CsCl-type PdAl / PBEsol / unit-cell volume 28.18 Å³ / number of formula units Z 1 / volume per atom 14.09 Å³
trigonal SnMo3S7Te (space group P3m1) / rev-vdW-DF2 / unit-cell volume 237.0 Å³ / number of atoms in the cell 12 / volume per atom 19.75 Å³
rhombohedral Ti3NbCo8 (space group R3m) / PBEsol / unit-cell volume (hexagonal axes) 424.9 Å³ / number of formula units Z 3 / volume per atom 11.80 Å³
orthorhombic FrRb3Br4 (space group Cmmm) / r2SCAN / unit-cell volume 707.9 Å³ / number of atoms in the cell 16